At the PBEsol+DMFT level, a (10-10)-oriented surface of TiCoAl [No. 189] (8.0 Å film) shows an electronic heat capacity coefficient γ of 9.255 mJ/(mol K²). At the PBEsol+DMFT level, SrRhAl4Si2 [No. 123] shows an electronic heat capacity coefficient γ of 3.840 mJ/(mol K²). According to PBEsol+DMFT, NiRhSi4 [No. 123] has an electronic heat capacity coefficient γ of 2.670 mJ/(mol K²). At the PBEsol+DMFT level, V3Mo3Sb2 [No. 155] shows an electronic heat capacity coefficient γ of 15.840 mJ/(mol K²). According to PBEsol+DMFT, HfWMn4 [No. 216] has an electronic heat capacity coefficient γ of 35.130 mJ/(mol K²). At the PBEsol+DMFT level, La2YRh3C6 [C2] shows an electronic heat capacity coefficient γ of 5.53 mJ/(mol K²). According to PBEsol+DMFT, L21 ZrCo2Ga (+2% biaxial strain in the (001) plane) has an electronic heat capacity coefficient γ of 19.232 mJ/(mol K²). At the PBEsol+DMFT level, ScNi5 [No. 65] shows an electronic heat capacity coefficient γ of 34.272 mJ/(mol K²). According to PBEsol+DMFT, L10 NbIr has an electronic heat capacity coefficient γ of 4.042 mJ/(mol K²). At the PBEsol+DMFT level, corundum-type V2O3 [No. 167] shows an electronic heat capacity coefficient γ of 80.00 mJ/(mol K²). According to PBEsol+DMFT, the (110) surface of MgTaRu2 [Fm-3m] (4.4 Å film) has an electronic heat capacity coefficient γ of 17.596 mJ/(mol K²). At the PBEsol+DMFT level, Rh2CoAl3 [No. 123] shows an electronic heat capacity coefficient γ of 6.528 mJ/(mol K²). At the PBEsol+DMFT level, a (100) slab of NbRh5 (about 8 Å thick, with Hf for the outermost Nb) shows an electronic heat capacity coefficient γ of 24.402 mJ/(mol K²). At the PBEsol+DMFT level, IrRhZnGa [No. 216] shows an electronic heat capacity coefficient γ of 2.476 mJ/(mol K²). At the PBEsol+DMFT level, VMnCoCu [No. 47] shows an electronic heat capacity coefficient γ of 45.80 mJ/(mol K²). According to PBEsol+DMFT, NbWTi2Si4 [No. 25] has an electronic heat capacity coefficient γ of 11.696 mJ/(mol K²).